First-principles data

compound; symmetry; system; functional; remark; result; experiment
monoclinic Ag3MnPd3O8; #12; -; r2SCAN meta-GGA; -; C46 -1.0 GPa; -
C40 MoSi2; -; -; r2SCAN meta-GGA; -; "high-frequency dielectric constant 25.5; lattice contribution to the static dielectric constant 26.6; refractive index 5.05; birefringence magnitude 0.278; reflectivity below the band gap 0.448; electronic part of the polarisability (αel) 8.49 Å³ per formula unit"; MoSi2 (C11b, I4/mmm): refractive index 4.744 (single crystal, at 619.9 nm, in the basal plane, ellipsometry)
melt-quenched amorphous Ga0.07Te0.75Se0.18; -; -; r²SCAN+rVV10; a learned potential made the glass; "density ρ 5.495 g/cm^3; E 19.083 GPa; mean coordination 2.353; average bond length 2.718 Å; formation energy 0.004 eV/atom"; -
orthorhombic InTe3; #63; -; r²SCAN+rVV10; -; "shear modulus μ 15 GPa; E 39 GPa"; -
tetragonal Fe4PtPd2Ni3; #99; -; DFT (PBEsol); -; bulk modulus K 214 GPa; -
tetragonal La2TiPt4Ge3; #115; -; r2SCAN meta-GGA; -; "first-neighbor distance r(Pt–Ge) 2.47 Å; first-neighbor distance r(Ti–Pt) 2.57 Å; first-neighbor distance r(La–Ge) 3.31 Å"; -
La2FePdSi4; Amm2; -; r2SCAN meta-GGA; -; ρλ along the worst axis 32.8 ×10⁻¹⁶ Ω m²; -
chalcopyrite AgAlS2; -; F-on-S substitution (F_S); r²SCAN with HSE06 band edges; -; luminescence band width at room temperature for capture of a hole by the defect with charge -1 0.45 eV; -
CaGa2Se4; Fddd; Ga on Se's site, site 32h at 0.0 0.09 0.25; HSE06 hybrid DFT; further charges may be stable; "(2+/3+) thermodynamic transition level above the valence band edge 0.50 eV; (2+/3+) thermodynamic transition level below the conduction band edge 2.53 eV; (1+/2+) thermodynamic transition level above the valence band edge 1.16 eV; (1+/2+) thermodynamic transition level below the conduction band edge 1.88 eV; (1−/1+) thermodynamic transition level above the valence band edge 1.80 eV; (1−/1+) thermodynamic transition level below the conduction band edge 1.23 eV"; -
monoclinic Ca2RuSn2; #12; -; r2SCAN meta-GGA; -; density of states at the Fermi energy 0.66 per eV per atom; -
rhombohedral Cd3IrO6; #148; -; HSE06 hybrid DFT; -; V/N 13 Å3/atom; -
tetragonal CaNiIrGe2; #119; -; r2SCAN meta-GGA; -; "Fermi-level DOS projected onto Ca 3d orbitals (per eV per Ca atom) 0.29; Fermi-level DOS projected onto Ni 3d orbitals (per eV per Ni atom) 0.44; Fermi-level DOS projected onto Ir 5d orbitals (per eV per Ir atom) 0.51; Fermi-level DOS projected onto Ge 4s orbitals (per eV per Ge atom) 0.033; Fermi-level DOS projected onto Ge 4p orbitals (per eV per Ge atom) 0.28"; -
hexagonal Ca6CrN5; #193; -; r2SCAN meta-GGA; -; "convex hull distance ΔE_hull 18 meV per atom; cohesive energy (E_coh) 4.36 eV/atom; density ρ 2.93 g/cm^3"; -
orthorhombic HBiSe2O6; #36; freestanding sheet, number of layers: 3; r²SCAN+D3(BJ); doubtful: the cell may not be fully relaxed; cleavage energy 0.2 J m-2; -
Ir2AuBe3; P4/mmm; -; r2SCAN meta-GGA; -; "first-neighbor distance r(Ir–Be) 2.32 Å; first-neighbor distance r(Au–Be) 2.64 Å"; -
monoclinic Rh2Pt2Cu; #12; -; r2SCAN meta-GGA; -; ρλ along the worst axis 9.49 ×10⁻¹⁶ Ω m²; -
monoclinic Bi2NiTiO6; #14; -; r²SCAN+U; -; "critical temperature for antiferromagnetic order 11 K; T_ord (mean field) 16 K; TCW -13 K; magnon energy bandwidth 4.3 meV; fastest spin-wave speed 2.8 km/s"; -
tetragonal CaLa4Au5; #123; -; r2SCAN meta-GGA; -; "La 5d PDOS per atom integrated over occupied states 2.3; DOS-weighted average of E − EF over occupied La 5d states -2.43 eV; La 4f PDOS per atom integrated over occupied states 0.2; DOS-weighted average of E − EF over occupied La 4f states -2.13 eV; Au 5d PDOS per atom integrated over occupied states 9.6; DOS-weighted average of E − EF over occupied Au 5d states -4.82 eV"; -
Co2Fe0.5Hf0.5Al; #225; substitutionally disordered alloy; r2SCAN meta-GGA; -; "average magnitude of the local Co spin moment (atomic spheres) 1.05 μ_B; average magnitude of the local Fe spin moment (atomic spheres) 2.98 μ_B; average magnitude of the local Hf spin moment (atomic spheres) 0.18 μ_B; average magnitude of the local Al spin moment (atomic spheres) 0.06 μ_B"; -
tetragonal PtS; #84; (001) biaxial strain, ε = +0.75%; SevenNet-l3i5 (machine-learned potential); -; "strain energy 1.112 meV per atom; mean in-plane stress σ∥ (positive = tensile) 1.313 GPa"; -
rhombohedral ordered Ba0.5Sr0.5Te; #166; T = 300 K; r²SCAN+rVV10; -; "Λ_median of heat-carrying phonons 30 nm; median phonon group velocity (heat-carrying modes) 1.7 km/s; median heat-carrier lifetime 15 ps"; -
hexagonal BaHOBr; #186; -; SevenNet-l3i5 (machine-learned potential); without LO-TO splitting; maximum zone-center phonon frequency (no LO-TO splitting) 3679 cm⁻¹; -
MgZn7O8; Cm; -; r2SCAN meta-GGA; -; "high-frequency dielectric constant 4.06; min ω_opt(Γ) 89 cm⁻¹; highest zone-centre vibrational frequency including the LO shift 604 cm⁻¹; average polar-mode frequency ⟨ω⟩ 396 cm⁻¹"; -
cubic Ni2SiO4; #227; -; r²SCAN+U; -; "EFG Vzz (Ni) 0.093 ×10²¹ V/m²; quadrupole asymmetry parameter for nickel 0.16; magnitude of e²qQ/h at the Ni site 0.365 MHz; highest nuclear quadrupole resonance frequency of nickel 0.183 MHz; EFG Vzz (Si) 0.02 ×10²¹ V/m²; quadrupole asymmetry parameter for silicon 0.00"; -
orthorhombic NiSiTe; #29; T = 600 K; r2SCAN meta-GGA; -; "cutoff frequency for 50% of the phonon heat transport in 100 nm grains 73 cm⁻¹; cutoff frequency for 90% of the phonon heat transport in 100 nm grains 145 cm⁻¹"; -
tetragonal Zr4GaSb; #124; neutral Sb monovacancy (V_Sb), 24-atom host supercell, chemical potentials taken from the elemental phases; r2SCAN meta-GGA; -; E_form 2.3 eV; -
cubic TiGa7; #225; in the unit cell of TiAl7; HSEsol; -; bulk modulus K 97 GPa; -
beta-BiF3(001); -; F (out of 3 F) termination above 2 F (out of 3 F) and Bi, from the bulk band edges; HSE06 hybrid DFT; -; surface ionization energy 8.9 eV; -
AgAu7In2Sn2; I4/mmm; -; r2SCAN meta-GGA; -; "L* (CIELAB colour) 92; a* -2; CIELAB b* 6; CIELAB chroma 6"; -
monoclinic K2CdCl4; #12; -; DFT (PBEsol); without LO-TO splitting; maximum zone-center phonon frequency (no LO-TO splitting) 236 cm⁻¹; -
tetragonal NiPdGe; #129; -; r²SCAN with the coupling to phonons; -; linear specific heat coefficient γel (r2SCAN, incl. any SOC correction) 1.25 mJ/(mol K²); -
rhombohedral KYS2(0001) on rhombohedral NaYS2(0001); -; -; r²SCAN+rVV10; -; "work of separation (WoS) 1.32 J m-2; shortest interatomic distance across the interface 2.99 Å; interface dipole (ID) -1.57 eV"; -